DFT results

- GaScO3 (space group #15): DFT (r2SCAN) B0 167 GPa
- FeZr3Si3 (space group #12): DFT (r2SCAN) B0 147 GPa
- Bi2Te2O7 (space group #12): MACE-MPA-0 (machine-learned potential) B0 21 GPa
- Al2Mn3Th (space group #191): DFT (r2SCAN) B0 76 GPa
- ErTaO4 (space group C2/c): DFT (r2SCAN) B0 173 GPa
- OsNiSb4 (space group #10): r2SCAN+rVV10 B0 114 GPa
- Zn4Er8Ba5O21 (space group #87): DFT (r2SCAN) B0 137 GPa
- MnAs2O6 (space group P-31m): r2SCAN+U B0 153 GPa
- Pd3NiV2 (space group #25): DFT (r2SCAN) B0 181 GPa
- Y2SiBr2 (space group #166): rVV10 B0 30 GPa
- Ta3SiC (space group Pnma): DFT (r2SCAN) B0 251 GPa
- C8H12NNaO10 (space group #2): r2SCAN+rVV10 B0 21 GPa
- CoNi2RhIr (space group P21/m): DFT (r2SCAN) B0 240 GPa
- Sc17TaMo2TcO36 (space group P1): DFT (r2SCAN) B0 187 GPa
- ordered GaTe0.5Se0.5 (space group #187): r2SCAN+rVV10 B0 29 GPa
- Cu3In2YO6 (space group #12): DFT-PBEsol B0 130 GPa
- Al2NiFe (space group #225): DFT (r2SCAN) B0 150 GPa
- Ba2Cd(BO3)2 (space group C2/m): DFT (r2SCAN) B0 88 GPa
- V2Ti2AlN3 (space group #194): DFT (r2SCAN) B0 211 GPa
- Ir6RuCr (space group #123): DFT (r2SCAN) B0 336 GPa
- Ta3Rh (space group Pm-3n): DFT (r2SCAN) B0 238 GPa
- BiSF (space group #62): r2SCAN+rVV10 B0 51 GPa
- PtCoZr4 (space group #97): DFT (r2SCAN) B0 124 GPa
- Zr2Ba2N5 (space group #123), keeping the Ba2Zr2O5 lattice: DFT (r2SCAN) B0 141 GPa